r2SCAN+rVV10 run on IO2 (space group C2) finished: theoretical density = 4.68 g/cc, E_hull (compound itself excluded from the hull) = 128 meV atom⁻¹, E_coh = 2.53 eV per atom [expt.: IO2 (P21/c): density 4.97 g/cm³]
r2SCAN meta-GGA run on tetragonal NbW2Os (space group P4_2/mmc) finished: theoretical density = 16.91 g/cc, E_hull (compound itself excluded from the hull) = 42 meV atom⁻¹, E_coh = 7.71 eV per atom, total density of states (TDOS) at EF = 0.84 per eV per atom
r2SCAN+rVV10 run on orthorhombic LiCa2LuSe4 (space group Cmmm) finished: theoretical density = 4.96 g/cc, E_hull (compound itself excluded from the hull) = 20 meV atom⁻¹, E_coh = 4.78 eV per atom
r2SCAN meta-GGA run on Rb2KBiF6 (space group Fm-3m) finished: theoretical density = 4.14 g/cc, E_coh = 3.79 eV per atom
r2SCAN+rVV10 run on cubic PdBiPo (space group P2_13) finished: theoretical density = 11.09 g/cc, E_hull (compound itself excluded from the hull) = -10 meV atom⁻¹, E_coh = 3.41 eV per atom, total density of states (TDOS) at EF = 0.45 per eV per atom
r2SCAN meta-GGA run on hexagonal WRuB4 (space group P-6m2) finished: theoretical density = 9.88 g/cc, E_coh = 6.82 eV per atom, total density of states (TDOS) at EF = 0.33 per eV per atom
r2SCAN meta-GGA run on monoclinic MoO3 (space group Pc) finished: theoretical density = 4.42 g/cc, E_hull (compound itself excluded from the hull) = 14 meV atom⁻¹, E_coh = 5.59 eV per atom [expt.: MoO3 (Pnma): density 4.69 g/cm³ (298 K); MoO3 (rhombic, Pnma): cohesive energy 5.5367 eV per atom (0 K)]
r2SCAN+U run on trigonal NiRuCl6 (space group P312) finished: theoretical density = 3.18 g/cc, E_hull (compound itself excluded from the hull) = 2 meV atom⁻¹
r2SCAN+U run on Na2NiPdF6 (space group Pc) finished: theoretical density = 4.28 g/cc
r2SCAN+rVV10 run on orthorhombic K2AgAuI4 (space group Fmm2) finished: theoretical density = 4.88 g/cc, E_coh = 2.71 eV per atom
r2SCAN+rVV10 run on K2NaGaP2 (space group Ibam) finished: theoretical density = 2.59 g/cc, E_coh = 2.79 eV per atom [expt.: density 2.521 g/cm³ (orthorhombic, X-ray density)]
r2SCAN meta-GGA run on hexagonal LuCo3Cu2 (space group P6/mmm) finished: theoretical density = 9.71 g/cc, E_hull (compound itself excluded from the hull) = 66 meV atom⁻¹, E_coh = 4.47 eV per atom, total density of states (TDOS) at EF = 0.73 per eV per atom
r2SCAN meta-GGA run on monoclinic KBaLaTi3O9 (space group Cm) finished: theoretical density = 5.39 g/cc, E_coh = 6.46 eV per atom
r2SCAN meta-GGA run on orthorhombic MgIrAl (space group Fdd2) finished: theoretical density = 9.08 g/cc, E_coh = 4.72 eV per atom, total density of states (TDOS) at EF = 0.12 per eV per atom
DFT (PBE) run on cubic TaOs (space group Pm-3m) finished: theoretical density = 19.02 g/cc, E_hull (compound itself excluded from the hull) = 70 meV atom⁻¹, E_coh = 8.47 eV per atom, total density of states (TDOS) at EF = 1.27 per eV per atom
r2SCAN meta-GGA run on tetragonal CuAlSi2N4 (space group I-4) finished: theoretical density = 4.29 g/cc, E_hull (compound itself excluded from the hull) = 86 meV atom⁻¹, E_coh = 5.57 eV per atom